Calculated properties

[rSCAN] In3GaAl4Sb3As5 (space group Pm) (remark: doubtful: it includes the strain energy of another functional's geometry): ΔH_mix relative to In3GaAl4Sb8 (Pm) and In3GaAl4As8 (Pm) = 21.03 meV atom⁻¹
[GGA-PBEsol] Pt4Ge4Te3S (space group R3, No. 146): mean atomic volume = 19.6 Å3/atom